First-principles data

Q: What does r2SCAN+D4 give for CuAgGaBO4 [I-4, tetragonal]?
A: The unit cell volume (16 atoms) is 164.8 Å³.

Q: What does HISS+SOC give for SrCa2As2P [Amm2, orthorhombic]?
A: The unit-cell volume (24 atoms) is 649.2 Å³.

Task: estimate the r2SCAN+rVV10 result for orthorhombic PdSe2 [Pbca].
Answer: cell volume (Z = 4) 263.2 Å³ and volume per atom 21.93 Å³

Task: estimate the MACE-MPA-0 (machine-learned potential) result for LiTiO2 [P4/mmm].
Answer: unit cell volume 36.05 Å³, number of formula units Z 1 and volume per atom 9.012 Å³

Task: estimate the PBE result for NiAl2 [I4/mmm, tetragonal].
Answer: unit cell volume 80.97 Å³ and number of formula units Z 2

Task: estimate the MACE-MPA-0 (machine-learned potential) result for FeNiBi2 [Cmmm, orthorhombic].
Answer: unit cell volume (24 atoms) 489.9 Å³ and volume per atom 20.41 Å³

Q: What does PBEsol give for IrCoZn6 [Pmm2]?
A: The volume of the unit cell is 103.5 Å³ and the number of formula units Z is 1.

Task: estimate the PBEsol result for NaLi2Ag3C6 [R32, rhombohedral].
Answer: unit-cell volume (hexagonal axes, Z = 3) 636.1 Å³

Q: What does PBE give for Hg3ZnS2Se2 [I4/mmm, tetragonal]?
A: The unit cell volume is 353.9 Å³ and the number of formula units Z is 2.

Task: estimate the r2SCAN+rVV10 result for Rb3TaSe4 [Pnma, orthorhombic].
Answer: cell volume V (32 atoms) 1113 Å³

Q: What does r2SCAN give for ZrSiO4 [I-4m2]?
A: The unit cell volume (12 atoms) is 136.9 Å³ and the volume per atom is 11.41 Å³.

Q: What does r2SCAN give for Nb5Ge4 [Pnma]?
A: The volume of the conventional unit cell is 603.0 Å³ and the number of atoms in the cell is 36.